DFT results

1. single-layer SnS$_2$ in contact with PdBi$_2$: r2SCAN+rVV10 work per unit area to rigidly separate the interface 0.414 J m-2, vertical distance between the monolayer and the surface 3.204 angstrom, contact work function 3.816 eV, vacuum-level shift ΔE$_{vac}$ upon sheet adsorption 1.319 eV
2. single-layer PdSe$_2$ in contact with HfSiS: r2SCAN+rVV10 work per unit area to rigidly separate the interface 0.282 J m-2, vertical distance between the monolayer and the surface 3.09 angstrom, contact work function 4.77 eV, vacuum-level shift ΔE$_{vac}$ upon sheet adsorption -0.0116 eV
3. single-layer h-BN in contact with IrTe$_2$: r2SCAN+rVV10 work per unit area to rigidly separate the interface 0.250 J m-2, vertical distance between the monolayer and the surface 3.626 angstrom, contact work function 5.118 eV
4. monolayer SnSe on PtTe2: r2SCAN+rVV10 work per unit area to rigidly separate the interface 0.383 J m-2, vertical distance between the monolayer and the surface 3.23 angstrom, contact work function 4.39 eV, vacuum-level shift ΔE$_{vac}$ upon sheet adsorption -0.124 eV
5. single-layer HfSe$_2$ in contact with Rh (100): r2SCAN+rVV10 work per unit area to rigidly separate the interface 1.47 J m-2, vertical distance between the monolayer and the surface 2.19 angstrom, contact work function 5.19 eV, vacuum-level shift ΔE$_{vac}$ upon sheet adsorption -0.263 eV
6. single-layer phosphorene in contact with Nb$_2$CS$_2$: r2SCAN+rVV10 work per unit area to rigidly separate the interface 0.339 J m-2, vertical distance between the monolayer and the surface 3.30 angstrom, contact work function 5.78 eV, vacuum-level shift ΔE$_{vac}$ upon sheet adsorption -0.537 eV
7. single-layer GeSe in contact with Sb (01$\bar{1}$2): r2SCAN+rVV10 work per unit area to rigidly separate the interface 0.415 J m-2, vertical distance between the monolayer and the surface 3.30 angstrom, contact work function 4.22 eV, vacuum-level shift ΔE$_{vac}$ upon sheet adsorption 0.140 eV
8. single-layer WS$_2$ in contact with In (101): r2SCAN+rVV10 work per unit area to rigidly separate the interface 0.402 J m-2, vertical distance between the monolayer and the surface 3.26 angstrom, contact work function 3.92 eV, vacuum-level shift ΔE$_{vac}$ upon sheet adsorption 0.238 eV
9. single-layer BiOCl in contact with TiS$_2$: r2SCAN+rVV10 work per unit area to rigidly separate the interface 0.220 J m-2, vertical distance between the monolayer and the surface 3.23 angstrom, contact work function 5.97 eV, vacuum-level shift ΔE$_{vac}$ upon sheet adsorption -0.0686 eV
10. single-layer ZrSe$_2$ in contact with Ti$_3$C$_2$Cl$_2$: r2SCAN+rVV10 work per unit area to rigidly separate the interface 0.246 J m-2, vertical distance between the monolayer and the surface 3.38 angstrom, contact work function 4.53 eV, vacuum-level shift ΔE$_{vac}$ upon sheet adsorption 0.655 eV
11. single-layer ZrNCl in contact with Ag (110): r2SCAN+rVV10 work per unit area to rigidly separate the interface 0.467 J m-2, vertical distance between the monolayer and the surface 2.696 angstrom, contact work function 4.189 eV, vacuum-level shift ΔE$_{vac}$ upon sheet adsorption 0.497 eV
12. monolayer GeSe on Mo(100): r2SCAN+rVV10 (remark: the sheet didn't stay whole) work per unit area to rigidly separate the interface 4.76 J m-2, contact work function 3.92 eV, vacuum-level shift ΔE$_{vac}$ upon sheet adsorption 0.698 eV
13. single-layer WS$_2$ in contact with CoSi$_2$ (110): r2SCAN+rVV10 work per unit area to rigidly separate the interface 0.398 J m-2, vertical distance between the monolayer and the surface 3.00 angstrom, contact work function 5.01 eV, vacuum-level shift ΔE$_{vac}$ upon sheet adsorption -0.315 eV
14. monolayer GaSe on PtTe: r2SCAN+rVV10 work per unit area to rigidly separate the interface 0.266 J m-2, vertical distance between the monolayer and the surface 3.56 angstrom, contact work function 4.74 eV, vacuum-level shift ΔE$_{vac}$ upon sheet adsorption -0.0921 eV
15. single-layer GeS in contact with V (110): r2SCAN+rVV10 (remark: the sheet didn't stay whole) work per unit area to rigidly separate the interface 5.226 J m-2, contact work function 4.932 eV, vacuum-level shift ΔE$_{vac}$ upon sheet adsorption -0.340 eV
16. monolayer PtTe2 on Sc(0001): r2SCAN+rVV10 (remark: the sheet didn't stay whole) work per unit area to rigidly separate the interface 2.17 J m-2, vertical distance between the monolayer and the surface 2.35 angstrom, contact work function 3.72 eV, vacuum-level shift ΔE$_{vac}$ upon sheet adsorption 0.908 eV